Crystal & Space group & Functional & Kurtz–Perry effective second-harmonic generation coefficient d$_{KP}$ [pm/V] & Largest nonlinear optical coefficient d with fundamental and second harmonic polarised in the same direction [pm/V] & Miller coefficient [pm/V] \\
\hline
ordered W$_{0.5}$Mo$_{0.5}$Te$_2$ & Cmm2 & r²SCAN & 6.34 & 9.73 & 0.003 \\